First-principles data

compound; symmetry; method; result
zinc-blende gallium monoarsenide; -; optB86b-vdW; volume of the unit cell (8 atoms) 185.5 Å³
beta-bismuth tetratitanate; -; HSE06+D3; "unit-cell volume (34 atoms) 400.9 Å³; volume per atom 11.79 Å³"
monoclinic Mg2TeS; Cm; DFT (LDA); conventional cell volume (24 atoms) 653.2 Å³
MgPb4TeS3Se; Cm; DFT-HSE06; "unit cell volume 543.2 Å³; number of formula units Z 2; volume per atom 27.16 Å³"